Q: What does r2SCAN+rVV10 give for C16H11FeNO5S2 in P-1?
A: The EFG Vzz (N) is -9.39 ×10²¹ V/m², the η of the EFG at N is 0.21, the unsigned quadrupole coupling constant (QCC) of N is 4.64 MHz, the frequency of the uppermost N NQR line is 3.72 MHz, the EFG Vzz (Fe) is 6.35 ×10²¹ V/m² and the η of the EFG at Fe is 0.62.

Q: What does r2SCAN+rVV10 give for Mg₂CdSeS₂ in #36?
A: The first-neighbor distance r(Mg–S) is 2.44 Å, the first-neighbor distance r(Cd–S) is 2.55 Å and the first-neighbor distance r(Mg–Se) is 2.56 Å.

Q: What does r2SCAN+rVV10 shifted to the HSE06 gap give for Rb₂NaNbTe₄ in #121?
A: The ordinary-ray index of refraction at a wavelength of 589 nm is 3.09 and the index of refraction along c at a wavelength of 589 nm is 3.15.

Task: estimate the r2SCAN+D3(BJ) result for an isolated sheet of SrS₂O₆ in #146 (4-layer slab).
Answer: cleavage energy Ecl 0.1 J/m2

Q: What does HSE06 + SOC give for electrons in the conduction band of K₂YF₅ in #62?
A: The Seebeck coefficient at 300 K and a carrier concentration of 1e+18 cm⁻³ is -418 uV/K, the Seebeck coefficient at 300 K and a carrier concentration of 1e+19 cm⁻³ is -224 uV/K and the Seebeck coefficient at 300 K and a carrier concentration of 1e+20 cm⁻³ is -69 uV/K.

Task: estimate the r2SCAN+U result for Ba₃Ti₂VO₉ in #12.
Answer: distance to the convex hull 29 meV atom⁻¹ and theoretical density 6.12 g/cc

Q: What does r2SCAN+rVV10 give for Bi₃ScS₆ in #148 (300 K)?
A: The frequency ω at which the normalized cumulative κL of 100 nm grains reaches 50% is 30 cm^-1 and the frequency ω at which the normalized cumulative κL of 100 nm grains reaches 90% is 120 cm^-1.

Q: What does r2SCAN meta-GGA give for CsTlO₂ in #166?
A: The volume is 18 Å3/atom.

Task: estimate the HISS+SOC result for NbMo₂ in #63.
Answer: volume 16 Å3/atom

Q: What does r2SCAN meta-GGA give for Eu₃TaO₆ in #148?
A: The DOS at EF with SOC is 1.35 per eV per atom.

Q: What does r2SCAN with HSE06 band edges give for a silicon dopant on a nitrogen site (Si(N)) in Al₂(CN₂)₃ in #167 (remark: further charges may be stable)?
A: The no-phonon line energy for hole trapping by the defect in charge state -1 is 3.13 eV, the E_rel (h⁺ capture at q = -1) is 0.77 eV, the average vibrational quantum for hole capture by a center of charge -1 is 86 meV, the lower bound on the Huang–Rhys factor S for hole capture in charge state -1 is 9.0 and the emission peak energy for radiative hole capture in charge state -1 is 2.36 eV.

Task: estimate the r2SCAN meta-GGA result for V₂TiSiC₄ in #156.
Answer: lowest zone-center optical phonon frequency (negative if imaginary) 103.8 cm^-1